According to optB86b-vdW, HfPS (P4/nmm) has a unit cell volume (Z = 2) of 98.77 Å³ and a volume per atom of 16.46 Å³.